Fe$_{2}$CoRuSb$_{8}$ (P2/m), 121Sb Mössbauer spectroscopy / r2SCAN / site-averaged isomer shift δ$_{IS}$ (rel. to InSb) -0.30 mm/s
Ca$_{2}$Sb$_{2}$S$_{5}$ (P2$_{1}$/c), 121Sb Mössbauer spectroscopy / r2SCAN+rVV10 / site-averaged isomer shift δ$_{IS}$ (rel. to InSb) -4.70 mm/s